Computed values

crystal	space group	functional	remark	result
ordered Ge0.75Sn0.25	P-4m2, No. 115	GGA-PBEsol	-	cell volume V (4 atoms) 102.5 Å³
CuGa2AsS2	I-4m2	r2SCAN+rVV10	-	cell volume V 236.9 Å³; number of formula units Z 2
Sc2InSb	R-3m, No. 166	OFR2	-	cell volume V (hexagonal axes, Z = 3) 300.5 Å³
Rb2CuMnCl6	P4/mbm	r2SCAN+rVV10	-	cell volume V (Z = 2) 480.6 Å³; volume per atom 24.03 Å³
CsGeSbI6	P-31c, No. 163	GGA-PBEsol	-	cell volume V (18 atoms) 871.1 Å³
Cu2CdSiSe2S2	Pmn21	HSE	-	cell volume V 337.1 Å³; number of formula units Z 2; volume per atom 21.07 Å³
LiBiO2(OH)2	Pm, No. 6	r2SCAN+D4	-	cell volume V 83.20 Å³; number of atoms in the cell 8
O3-sodium cobalt oxide	-	GGA-PBE	-	cell volume V (hexagonal axes, Z = 3) 116.2 Å³
Dy4FeNi2Si12	Pmm2, No. 25	GGA-PBE	-	cell volume V 322.4 Å³; number of atoms in the cell 19; volume per atom 16.97 Å³
AgAuPdSn	Pmn2_1, No. 31	GGA-PBEsol	-	cell volume V (8 atoms) 138.0 Å³
ordered Cd0.75Zn0.25Se	Pc, No. 7	r²SCAN	-	cell volume V 435.9 Å³; number of atoms in the cell 16
Y2ZnSi3	Imm2, No. 44	r²SCAN	-	cell volume V 229.6 Å³; number of formula units Z 2
In2Au3Sn2	C2/m, No. 12	PET-OMat-S (machine-learned potential)	doubtful: it relaxed to a cell whose proportions differ from the given one's by over 8%	cell volume V 345.4 Å³; number of atoms in the cell 14
Ge6SiC3	R3m, No. 160	vdW-DF2	-	cell volume V (hexagonal axes) 573.1 Å³; number of formula units Z 3; volume per atom 19.10 Å³
Be4IrAl	F-43m, No. 216	r²SCAN	-	cell volume V (24 atoms) 226.3 Å³; volume per atom 9.431 Å³
Hf6PtAs2	P-62m, No. 189	r²SCAN	-	cell volume V (9 atoms) 175.0 Å³